[r2SCAN] tetragonal Co2CuAl3 [P4/mmm]: principal component of the electric field gradient at the cobalt site = -0.76 ×10²¹ V/m², Co-site field-gradient asymmetry parameter = 0.95, absolute value of the nuclear quadrupole coupling constant of cobalt = 7.73 MHz, highest Co NQR frequency = 1.50 MHz, principal component of the electric field gradient at the copper site = -0.89 ×10²¹ V/m², Cu-site field-gradient asymmetry parameter = 0.06